| crystal | space group | case | method | mean linear thermal expansion coefficient at 300 K [10⁻⁶/K] | mean Grüneisen parameter at 300 K | heat capacity at constant pressure at 300 K [J/(mol K)] | entropy at 298.15 K [J/(mol K)] | expt. |
|---|---|---|---|---|---|---|---|---|
| CsCl-type cesium iodide (CsI) | Pm-3m, No. 221 | at 2 GPa | PBEsol | 26.94 | 1.812 | 51.66 | 111.74 | CsI (B2, Pm-3m) at ambient pressure: standard entropy 123.1 J/(mol K) (298.15 K); CsI (CsCl structure, Pm-3m) at ambient pressure: Grüneisen parameter 2 (298 K, thermal expansion data); CsI (Pm-3m) at ambient pressure: heat capacity 52.2 J/(mol K); CsI (cubic, Pm-3m) at ambient pressure: linear thermal expansion coefficient 50 10⁻⁶/K (single crystal) |
| cubic Al1 Ge1 Mo6 | Pm-3, No. 200 | - | PET-OMAD-S (machine-learned potential) | 6.075 | 1.655 | 183.12 | 211.28 | - |